HfO8Zr3 (#1), Al_{Hf} by r²SCAN with HSE06 band edges → no-phonon line energy for electron trapping by the defect in charge state 0 4.43 eV, relaxation energy for electron capture in charge state 0 1.20 eV, mean phonon energy E_ph for capture of an electron by the 0 charge state 56 meV, lower limit of the Huang-Rhys parameter for electron capture at q = 0 21.2, luminescence peak if a centre of charge 0 captures an electron radiatively 3.23 eV
Ga6O14Sr5 (#14), Ga_{i} by r²SCAN with HSE06 band edges (remark: further charges may be stable) → no-phonon line energy for electron trapping by the defect in charge state +2 2.55 eV, relaxation energy for electron capture in charge state +2 1.68 eV, mean phonon energy E_ph for capture of an electron by the +2 charge state 36 meV, lower limit of the Huang-Rhys parameter for electron capture at q = +2 47.0, classical barrier for nonradiative electron capture in the +2 charge state 0.11 eV, luminescence peak if a centre of charge +2 captures an electron radiatively 0.86 eV
AuGaS2 (#9), Ga_{i} by r²SCAN with HSE06 band edges → no-phonon line energy for electron trapping by the defect in charge state 0 1.11 eV, relaxation energy for electron capture in charge state 0 1.36 eV
CsS2Tm (#166), Cs_{Tm} by r²SCAN+rVV10 with HSE06 band edges (remark: further charges may be stable) → no-phonon line energy for electron trapping by the defect in charge state -1 1.79 eV, relaxation energy for electron capture in charge state -1 0.52 eV, mean phonon energy E_ph for capture of an electron by the -1 charge state 20 meV, lower limit of the Huang-Rhys parameter for electron capture at q = -1 26.6, classical barrier for nonradiative electron capture in the -1 charge state 0.77 eV, luminescence peak if a centre of charge -1 captures an electron radiatively 1.27 eV
h-InO3Y, v_{Y}, Wyck. 4b, frac. coords. 1/3 2/3 0.04 by r²SCAN with HSE06 band edges → no-phonon line energy for electron trapping by the defect in charge state -2 1.77 eV, mean phonon energy E_ph for capture of an electron by the -2 charge state 46 meV, classical barrier for nonradiative electron capture in the -2 charge state 0.14 eV
zinc blende SZn, S_{Zn} by DD-RSH-CAM → ZPL (h⁺ capture at q = -1) 2.54 eV, relaxation energy E_rel (hole capture, initial charge -1) 1.47 eV, mean phonon energy of the q → q + 1 hole-capture transition with q = -1 13 meV, HR factor S, lower limit (h⁺ capture, charge state -1) 113.5, ΔE_b (classical, nonradiative hole capture, q = -1) 0.20 eV, PL peak position for radiative hole capture by the -1 charge state 1.07 eV
Zn4O(AsO4)2 (P21/c), Si on As's site, site 4e at 0.0 0.52 0.21 by r²SCAN with HSE06 band edges (remark: further charges may be stable) → no-phonon line energy for electron trapping by the defect in charge state 0 2.61 eV, relaxation energy for electron capture in charge state 0 1.27 eV, mean phonon energy E_ph for capture of an electron by the 0 charge state 61 meV, lower limit of the Huang-Rhys parameter for electron capture at q = 0 20.7, classical barrier for nonradiative electron capture in the 0 charge state 0.36 eV, luminescence peak if a centre of charge 0 captures an electron radiatively 1.34 eV